formula & symmetry & theory & r2SCAN-calculated K_Reuss at 300 K [GPa] \\
\hline
Cu3Au-type TiPt3 & - & r2SCAN, Reuss's bound at 300 K & 247.8 \\
F1 H1 Li2 & R-3m, rhombohedral & r2SCAN, Reuss's bound at 300 K & 44.1 \\